DFT results

When CdZn4Se5 in No. 119 is calculated with r2SCAN meta-GGA, the conventional cell volume is 477.6 Å³ and the number of formula units Z is 2. When ZnRh2In in No. 225 is calculated with HSE06 hybrid DFT, the conventional cell volume (16 atoms) is 238.4 Å³. We ran r2SCAN+U+rVV10 on Cs2CoVCl6 in No. 164 and found that its conventional cell volume (Z = 1) is 264.1 Å³ and its volume per atom is 26.41 Å³. We ran r2SCAN+rVV10 on ordered PdGe0.5Si0.5 in No. 26 and found that its conventional cell volume (8 atoms) is 122.3 Å³ and its volume per atom is 15.29 Å³. We ran HSEsol on BeSi4O9 in No. 5 and found that its conventional cell volume is 661.9 Å³ and its number of atoms in the cell is 56. When NbSCl2 in No. 5 is calculated with rev-vdW-DF2, the conventional cell volume (16 atoms) is 368.6 Å³. We ran DFT-LDA on NaAg3ZrSe2S2 in No. 35 and found that its conventional cell volume (18 atoms) is 436.4 Å³. When Sc3SnC in No. 221 is calculated with PET-OMat-S (machine-learned potential), the conventional cell volume (5 atoms) is 93.26 Å³. We ran DFT (PBE) on pyrite-type PdSb2 and found that its conventional cell volume is 282.6 Å³ and its number of atoms in the cell is 12. We ran r2SCAN meta-GGA on NbVC in No. 156 and found that its conventional cell volume is 37.51 Å³, its number of atoms in the cell is 3 and its volume per atom is 12.50 Å³. We ran PBE+D3(BJ) on Sc2SeTe2 in R-3m and found that its conventional cell volume (hexagonal axes) is 388.5 Å³ and its number of atoms in the cell is 15. We ran PBE+D3 on Li4AsH in No. 88 and found that its conventional cell volume is 346.4 Å³, its number of formula units Z is 4 and its volume per atom is 14.43 Å³. We ran EAM (force field) on WTaAg2 in No. 44 and found that its conventional cell volume is 138.5 Å³ and its number of formula units Z is 2. We ran HSEsol on RuIn32As7P24 in P1 and found that its conventional cell volume (Z = 1) is 1625 Å³ and its volume per atom is 25.39 Å³. We ran r2SCAN meta-GGA on ordered KC2N2I0.5Br0.5 in No. 12 and found that its conventional cell volume is 588.2 Å³ and its number of atoms in the cell is 24. When La2PtZn in No. 11 is calculated with r2SCAN meta-GGA, the conventional cell volume is 210.6 Å³ and the number of atoms in the cell is 8. We ran r2SCAN meta-GGA on V5Cu in No. 65 and found that its conventional cell volume is 156.0 Å³ and its number of formula units Z is 2. When ZrScCo4Al2 in P4/mmm is calculated with MACE-MPA-0 (machine-learned potential), the conventional cell volume is 219.0 Å³ and the number of formula units Z is 2. When Na9Ni7Al12O36 in No. 38 is calculated with r2SCAN meta-GGA, the conventional cell volume (128 atoms) is 1325 Å³. When PrAuIn in No. 189 is calculated with r2SCAN meta-GGA, the conventional cell volume (9 atoms) is 222.7 Å³ and the volume per atom is 24.74 Å³. We ran DFT-LDA on ZrMoPCl in No. 25 and found that its conventional cell volume is 65.52 Å³ and its number of atoms in the cell is 4. When La4N2S2Se in No. 12 is calculated with HSE06 hybrid DFT, the conventional cell volume (Z = 2) is 464.7 Å³. When NaLiBa2Nb4O12 in I4/mmm is calculated with r2SCAN meta-GGA, the conventional cell volume is 520.1 Å³ and the number of atoms in the cell is 40. We ran r2SCAN meta-GGA on AgCuIn2Bi4 in No. 156 and found that its conventional cell volume (8 atoms) is 219.9 Å³. We ran PET-OMAD-S (machine-learned potential) on Cu3Al2 in No. 139 and found that its conventional cell volume (10 atoms) is 125.3 Å³. When CsIr2O6 in No. 227 is calculated with r2SCAN meta-GGA, the conventional cell volume (72 atoms) is 1038 Å³ and the volume per atom is 14.42 Å³. When C5H8N4O6 in No. 2 is calculated with r2SCAN+rVV10, the conventional cell volume (Z = 2) is 411.2 Å³. When KSrTiNbO6 in No. 31 is calculated with r2SCAN meta-GGA, the conventional cell volume is 249.6 Å³ and the number of atoms in the cell is 20. When PbV2O6 in No. 162 is calculated with TM, the conventional cell volume (9 atoms) is 114.1 Å³. We ran r2SCAN meta-GGA on Zn2Au2O3 in No. 15 and found that its conventional cell volume (28 atoms) is 393.1 Å³. We ran PET-OMat-S (machine-learned potential) on KNa2Sc3Se6 in No. 8 and found that its conventional cell volume is 596.9 Å³ and its number of formula units Z is 2. We ran r2SCAN meta-GGA on BaTaAg in Cmmm and found that its conventional cell volume is 4753 Å³ and its number of atoms in the cell is 156.